Formula; Symmetry; Case; Method; Remark; Result; lab value
Ca5FePb3; P63/mcm; -; r2SCAN; -; average volume per atom 29.3 Å³ per atom; -
Na₂AgSnBr₅; Cmc2₁, #36; -; r2SCAN+rVV10; -; occupied Br 4p band centre relative to the VBM -2.68 eV; -
HgZn3S3Se; R3m; (11-20) surface, 5.9 Å film; r2SCAN; -; conduction band minimum below the vacuum level 3.96 eV; -
wurtsalt ZnZrN₂; P3m1, #156; -; r2SCAN; -; "main Raman peak position 478 1/cm; area % of the strongest Raman peak 46; absolute Raman scattering efficiency of the strongest line 570 ×10⁻⁹ per cm per sr; total Raman scattering efficiency 1300 ×10⁻⁹ per cm per sr; orientationally averaged clamped-ion permittivity 7.95"; -
non-crystalline Si–Al–O–N (37.1 at.% Si, 2.8 at.% Al, 23.4 at.% O and 36.7 at.% N); -; -; r2SCAN+rVV10; "a learned potential made the glass; this method failed its lab check; its conductivities tend to be low"; "Allen-Feldman thermal conductivity at 300 K 1.23 W/mK; coefficient of thermal diffusivity at 300 K 0.610 mm²/s"; -
ScTaO₄ (scandium tantalate); Pnc2, #30; N(O), 4c position, (x, y, z) = (0.34, 0.74, 0.56); r2SCAN with HSE06 band edges; further charges may be stable; "no-phonon line energy for electron trapping by the defect in charge state 0 3.44 eV; lattice relaxation energy for electron capture by the 0 charge state 1.21 eV; mean phonon energy ħω for electron capture at q = 0 56 meV; lower bound on the HR factor for electron capture at charge 0 21.7; peak photon energy emitted if electron capture by the 0 charge state is radiative 2.23 eV"; -
MgGe(BO₃)₂; R3̄, #148; -; r2SCAN with spin–orbit coupling; -; r2SCAN-calculated gap including spin-orbit effects 5.39 eV; -
AsSO; I4/mmm, #139; -; PBEsol; without LO-TO splitting; maximum zone-center phonon frequency (no LO-TO splitting) 520 1/cm; -
TiTa₃; Fm3̄m, #225; -; r2SCAN; -; "log-log slope of magnetic moment versus volume 5.12; bulk modulus of elasticity 167 GPa"; -
K₂CdGeSe₄; I4̄2m, #121; -; r2SCAN; -; static ε_r 8.8; -
6H-zinc(II) sulfide; -; -; HSE06; -; calculated E_g 3.40 eV; band gap 3.84 eV (6H)
Y₁₂Cu₅In; Immm, #71; -; PBEsol; -; average volume per atom 24.8 Å³ per atom; -